DFT results

r2SCAN meta-GGA gives Mn5Si3-type Zr5Si3 [P63/mcm] a ΔHf of -0.87 eV atom⁻¹. In experiments on it, the formation enthalpy is -0.748 eV/atom (298 K).
r2SCAN+rVV10 gives monoclinic HfS3(001) deposited on cubic SrO(100) an ideal work of separation of 0.40 J/m^2, a minimum interfacial distance of 3.34 angstrom and an interface dipole potential of 0.75 eV.
r2SCAN meta-GGA predicts that SiGe3N4O2 [P1] has a ΔHf of -0.95 eV atom⁻¹.
r2SCAN meta-GGA predicts that CsS2O4 [P21/c] has a mean Bader effective charge QB of Cs of 0.93 e, a mean Bader effective charge QB of S of 2.26 e and a mean Bader effective charge QB of O of -1.36 e.
r2SCAN with spin–orbit coupling gives electron carriers in FeGeSe [P21/c] (remark: The undoped crystal's own electrons and holes change the coefficient by 10 μV/K or more up to 10¹⁹ per cm³ at 600 K and up to 10²⁰ at 900 K, and the second set's often at heavier doping and lower temperature too. Those values hang on the gap, and on giving electrons and holes the same relaxation time. r2SCAN usually makes a gap too narrow) a Seebeck coefficient S at T = 600 K and doping concentration 1e+18 cm⁻³ of -233 uV/K, a Seebeck coefficient S at T = 600 K and doping concentration 1e+19 cm⁻³ of -385 uV/K, a Seebeck coefficient S at T = 600 K and doping concentration 1e+20 cm⁻³ of -316 uV/K and a Seebeck coefficient S at T = 600 K and doping concentration 1e+21 cm⁻³ of -136 uV/K.
r2SCAN+rVV10 gives Mg3SnSe4 [I-42m] an energy separation between the two highest valence bands of 2.10 eV.
r2SCAN with spin–orbit coupling predicts that Ba5In4Te4S7 [Imm2] has an intrinsic electrical conductivity in the a direction divided by the relaxation time at 900 K of 0.00032 ×10¹⁸ per Ω m s.
r2SCAN+U+rVV10 gives RbTl2MnCl5 [I4/mcm] a largest spin magnetic moment in an atom-centered sphere of 4.31 μ_B.
r2SCAN+U gives Mg2MnNbO6 [P1] a TCW of 10 K.
r2SCAN+rVV10 with HSE06 band edges predicts that Fm-3m Ag(111) on Fd-3m Ca2Nb2O7(110) (remark: this method failed a lab check: a barrier's change between two metals on one substrate) has an n-type Schottky barrier height of 0.963 eV and a p-type Schottky barrier height of 1.96 eV.
r2SCAN meta-GGA gives La2IrAl3 [R-3m] a ΔHf of -0.67 eV atom⁻¹.
r2SCAN meta-GGA predicts that CeB6 [Pm-3m] has an energy above the hull (EAH) of 0.0 meV atom⁻¹, an atomization energy per atom of 6.46 eV atom⁻¹ and a density of 4.84 g/cm³. In experiments on it, the density is 4.798 g/cm³ (X-ray density, nominal MB6, X-ray lattice constants).
r2SCAN with spin–orbit coupling gives holes in BaBi2O6 [Fddd] a Seebeck coefficient S at T = 300 K and doping concentration 1e+18 cm⁻³ of 627 uV/K, a Seebeck coefficient S at T = 300 K and doping concentration 1e+19 cm⁻³ of 429 uV/K, a Seebeck coefficient S at T = 300 K and doping concentration 1e+20 cm⁻³ of 238 uV/K and a Seebeck coefficient S at T = 300 K and doping concentration 1e+21 cm⁻³ of 88 uV/K.
r2SCAN shifted to the HSE06 gap predicts that KZn(HPO4)(H2PO4)·H2O [P-1] has a long-wavelength index of refraction of 1.53, an ε∞ of 2.33, a n(589 nm) of 1.53, a double refraction at long wavelengths of 0.019, a Δn at 589 nm of 0.020 and an Abbe number Vd of 82.
r2SCAN+rVV10 predicts that I4/mmm Pt2Si(100) on Pna21 ZnSiN2(100) has a minimum interfacial distance of 1.77 angstrom and an interface dipole potential of 0.212 eV.
r2SCAN+rVV10 predicts that Cu2Te2Se5 [C2/m] has a nearest-neighbour Cu–Se distance of 2.31 angstrom and a nearest-neighbour Te–Se distance of 2.55 angstrom.